Simulation summary

| Formula | Symmetry | Case | Method | Remark | Result |
|---|---|---|---|---|---|
| ZrSiO4 | I41/amd | F on O's site next to a vacancy of Si | r2SCAN meta-GGA | F_O–v_Si can rearrange into a lower defect | metastable acceptor ionization energy (0/-1) 2.04 eV; metastable (-1/-2) charge transition level above the VBM 1.55 eV; metastable (-2/-3) charge transition level above the VBM 1.72 eV |
| HfO4Si | I41/amd | H–F complex (H_i–F_O) | r2SCAN meta-GGA | - | metastable (+2/+1) charge transition level above the VBM 4.61 eV; metastable (+1/0) charge transition level above the VBM 1.49 eV; metastable acceptor ionization energy (0/-1) 5.87 eV |
| GaInO4Zn | P2/m | vacancy–N complex (V_Zn–N_O), modeled as an ordered alloy | HSE06 hybrid DFT | the host may rearrange around N_O–v_Zn(+5); N_O–v_Zn(+5) may not be converged; N_O–v_Zn can rearrange into a lower defect | metastable (+5/+4) charge transition level above the VBM 1.07 eV; metastable (+5/+4) charge transition level below the CBM 1.91 eV |
| rutile O2Ti | - | Mg–Mg complex (Mg_Ti–Mg_Ti) | HSE06 hybrid DFT | sensitive to the host's soft mode; Mg_Ti–Mg_Ti(-4) may not be converged | metastable (-3/-4) charge transition level above the VBM 0.40 eV; metastable (-3/-4) charge transition level below the CBM 2.99 eV |
| monoclinic HfO2 | P21/c | Sn on Hf's site next to interstitial O | HSE06 hybrid DFT | - | metastable acceptor ionization energy (0/-1) 2.85 eV; metastable (0/-1) charge transition level below the CBM 2.83 eV; metastable (-1/-2) charge transition level above the VBM 2.03 eV; metastable (-1/-2) charge transition level below the CBM 3.66 eV; metastable (-2/-3) charge transition level above the VBM 4.99 eV; metastable (-2/-3) charge transition level below the CBM 0.70 eV |
| α-quartz O2Si | - | vacancy–Hf complex (V_O–Hf_Si) | HSE06 hybrid DFT | Hf_Si–v_O(+2) may not be converged | metastable (+2/+1) charge transition level above the VBM 3.93 eV; metastable (+2/+1) charge transition level below the CBM 3.85 eV |
| 4H-CSi | P63mc | O–N complex (O_i–N_i) | r2SCAN meta-GGA | N_i–O_i can rearrange into a lower defect; the host may rearrange around N_i–O_i(+1) | metastable (+1/0) charge transition level above the VBM 1.34 eV |
| beta-Ga2O3 | C2/m | S–In complex (S_O–In_Ga) | HSE06 hybrid DFT | - | metastable (+3/+2) charge transition level above the VBM 0.45 eV; metastable (+3/+2) charge transition level below the CBM 3.74 eV; metastable (+2/+1) charge transition level above the VBM 2.03 eV; metastable (+2/+1) charge transition level below the CBM 2.15 eV; metastable (+1/0) charge transition level above the VBM 1.13 eV; metastable donor ionization energy (+1/0) 3.05 eV |
| zinc-blende GaP | F-43m | P vacancy | HSE06 hybrid DFT | v_P(-3) can rearrange into a lower defect; v_P can rearrange into a lower defect; a lower state of v_P(-3) may be missing | metastable (-2/-3) charge transition level above the VBM 2.04 eV; metastable (-2/-3) charge transition level below the CBM 0.20 eV |
| HfZrO4 | Pc | interstitial O next to interstitial O, an ordered alloy | HSE06 hybrid DFT | - | metastable (+3/+2) charge transition level above the VBM 0.48 eV; metastable (+3/+2) charge transition level below the CBM 5.10 eV; metastable (+2/+1) charge transition level above the VBM 1.26 eV; metastable (+2/+1) charge transition level below the CBM 4.32 eV; metastable (+1/0) charge transition level above the VBM 0.91 eV; metastable donor ionization energy (+1/0) 4.67 eV |